{"compound": "ordered Cs1.5K0.5AuAs0.5P0.5", "space_group": "Pm, no. 6", "method": "DFT-PBEsol", "unit-cell volume [Å³]": 263.5, "number of atoms in the cell": 8}
{"compound": "Sc2AuTl", "space_group": "P4/mmm, no. 123", "method": "DFT-PBEsol", "cell volume V [Å³]": 82.64, "number of formula units Z": 1}
{"compound": "Li2Tl", "space_group": "Cmcm, no. 63", "method": "DFT-r2SCAN", "unit cell volume [Å³]": 227.4, "number of atoms in the cell": 12, "volume per atom [Å³]": 18.95}
{"compound": "Y5Ni2In4", "space_group": "Pbam, no. 55", "method": "DFT-r2SCAN", "volume of the unit cell [Å³]": 513.7, "number of formula units Z": 2}
{"compound": "Mg2CdZnO4", "space_group": "P4mm, no. 99", "method": "BLYP", "volume of the unit cell [Å³]": 92.19, "number of formula units Z": 1}
{"compound": "SnSiGe2", "space_group": "Pmc2_1, no. 26", "method": "DFT-PBEsol", "unit cell volume [Å³]": 197.1, "number of formula units Z": 2}
{"compound": "Ba3Ru2O7", "space_group": "I4/mmm", "method": "MACE-MPA-0 (machine-learned potential)", "unit-cell volume [Å³]": 357.7, "number of formula units Z": 2}
{"compound": "YCuIn5", "space_group": "P4/mmm", "method": "PET-OMAD-S (machine-learned potential)", "volume of the conventional unit cell (7 atoms) [Å³]": 157.2, "volume per atom [Å³]": 22.46}
{"compound": "rock-salt CeS", "method": "DFT-r2SCAN", "cell volume V (8 atoms) [Å³]": 195.9}
{"compound": "Pd2Pt7", "space_group": "P-31m, no. 162", "method": "DFT-r2SCAN", "unit cell volume (9 atoms) [Å³]": 136.7}
{"compound": "MgHg4S5", "space_group": "P6_3mc, no. 186", "method": "DFT-PBEsol", "cell volume [Å³]": 498.7, "number of formula units Z": 2}
{"compound": "Nb5W3", "space_group": "P4/mmm, no. 123", "method": "r2SCAN+SOC", "conventional cell volume (Z = 1) [Å³]": 136.8}